Calculated properties

At the r2SCAN with spin–orbit coupling level, TlMnF4 (C2/c) shows a spin-only saturation magnetization μ₀M_s of 0.51 T.

According to r2SCAN and HSE06, AgPdF6 (Cc, no. 9) has a max. polar LO freq. of 644 cm-1.

At the r2SCAN level, Cs2MnS2 (Ibam, no. 72) shows a density of 3.88 g cm⁻³, a decomposition energy (negative if stable) of -41 meV/atom and a crystal binding energy relative to isolated atoms of 3.44 eV atom⁻¹.

At the r2SCAN+rVV10 level, In3SBr7 (P3m1) shows an EFG Vzz (In) of -3.26 ×10²¹ V/m², an EFG asymmetry (In) of 0.01, an In quadrupolar coupling constant CQ (absolute value) of 60.9 MHz, a highest nuclear quadrupole resonance frequency of indium of 10.1 MHz, an EFG Vzz (S) of -4.89 ×10²¹ V/m² and an EFG asymmetry (S) of 0.00.

At the r2SCAN level, Ta3Ni5Sb5 (C2) shows a calculated smallest same-k valence-to-conduction gap with SOC of 0.76 eV.

At the r2SCAN+rVV10 level, Tl2CeU2S6 (C2/m, no. 12) shows a saturation magnetisation μ_0M_s of 0.22 T and a spin polarization P at the Fermi energy of 100 %.

At the r2SCAN with spin–orbit coupling level, Ti6TaCo5 (Immm, no. 71) shows a spin-only saturation magnetization μ₀M_s of 0.19 T.

According to r2SCAN, Ag2Au8Al (C2/m, no. 12) has a reflectance at a wavelength of 450 nm of 44 %, a reflectance at a wavelength of 550 nm of 75 %, a reflectance at a wavelength of 633 nm of 87 % and a reflectance at a wavelength of 650 nm of 87 %.

According to r2SCAN, BaBi6O4(AsO4)4 (P-1) has a 24 component of the elastic stiffness tensor in Voigt notation of -6.7 GPa, a 25 component of the elastic stiffness tensor in Voigt notation of 2.1 GPa, a 26 component of the elastic stiffness tensor in Voigt notation of -4.2 GPa, a 34 component of the elastic stiffness tensor in Voigt notation of -3.2 GPa, a 35 component of the elastic stiffness tensor in Voigt notation of -3.3 GPa and a 36 component of the elastic stiffness tensor in Voigt notation of 4.7 GPa.

According to r2SCAN, the (0001) surface of CaRh3B2 (P6/mmm, no. 191) (CaB2-terminated, with 3 Rh beneath and, on the other side, terminated by 3 Rh, with CaB2 beneath) has an average surface energy of 2.31 J m⁻² and an average of the principal surface stresses (mean of both faces, tension positive) of -0.4 N/m.

According to HSE06, FrTiBr3 (C2/m, no. 12) has a calculated E_gap of 2.33 eV.

According to r2SCAN, BaCaGa4O8 (Imm2, no. 44) (remark: signs depend on the cell's orientation) has a linear electrooptic coefficient r51 (ionic term) of -1.13 pm/V, a linear electrooptic coefficient r13 (ionic term) of -0.95 pm/V, a linear electrooptic coefficient r33 (ionic term) of 0.53 pm/V, a linear electrooptic coefficient r42 (ionic term) of -0.50 pm/V and a linear electrooptic coefficient r23 (ionic term) of -0.46 pm/V.

At the r2SCAN level, PtAuGaSi (Pmn21, no. 31) shows a density of 12.38 g cm⁻³, a decomposition energy (negative if stable) of 57 meV/atom, a crystal binding energy relative to isolated atoms of 4.55 eV atom⁻¹ and a total density of states (TDOS) at EF of 0.25 per eV per atom.

At the LAK level, MgAl2SnO6 (R3, no. 146) (remark: doubtful: it includes the strain energy of another functional's geometry) shows an enthalpy of formation of -2.82 eV atom⁻¹.

According to r2SCAN, TaNi12Ge3 (P4/mmm, no. 123) has a 11 component of the elastic stiffness tensor in Voigt notation of 328 GPa, a 12 component of the elastic stiffness tensor in Voigt notation of 164 GPa, a 13 component of the elastic stiffness tensor in Voigt notation of 170 GPa, a 33 component of the elastic stiffness tensor in Voigt notation of 312 GPa, a 44 component of the elastic stiffness tensor in Voigt notation of 122 GPa and a 66 component of the elastic stiffness tensor in Voigt notation of 122 GPa.

At the r2SCAN+rVV10 with HSE06 band edges level, P21/c Pd7Se2(001) on F-43m SiGe(110) (remark: this method failed a lab check: a barrier's change between two metals on one substrate) shows a φBn of 0.867 eV and a φBp of 0.141 eV.

According to r2SCAN+rVV10, the (110) surface of MgAu2F8 (C2/m, no. 12) (F-terminated, with AuF beneath) has a calculated electronic band gap of the surface of 1.87 eV.

According to r2SCAN+rVV10, Rb2GaAlSe4 (Fddd, no. 70) has a calculated E_gap of 2.77 eV.

According to r2SCAN+rVV10 with HSE06 band edges, the tetragonal ZnSiAs2(101)/hexagonal InGaO3(11-20) heterojunction has a VBM of ZnSiAs2 relative to InGaO3 of 2.52 eV and a CBM of ZnSiAs2 relative to InGaO3 of 0.92 eV.

At the r2SCAN level, the 151Eu Mössbauer spectrum of Sr3EuN2Cl2 (Cm) shows a Eu IS vs. EuF3 of -8.8 mm/s, a nuclear quadrupole coupling constant of europium of 10.21 mm/s, an EFG Vzz (Eu) of 8.13 ×10²¹ V/m² and an EFG asymmetry (Eu) of 0.21.

According to r2SCAN, ZnBe3O4 (I-42m, no. 121) (remark: signs depend on the cell's orientation) has a linear electrooptic coefficient r41 (ionic term) of -0.82 pm/V and a linear electrooptic coefficient r63 (ionic term) of -0.78 pm/V.

At the r2SCAN level, PdIr2F9 (P321, no. 150) shows a magnetic Curie temperature of 78 K, a T_MFA of 181 K and a magnon energy bandwidth of 406 meV.

According to r2SCAN+U, RaV(PO4)2 (C2/m) has a magnetic moment of 0.00 μ_B/atom.

According to r2SCAN, YPdAu2 (P4/mmm, no. 123) has a volume of 19.0 A^3/atom.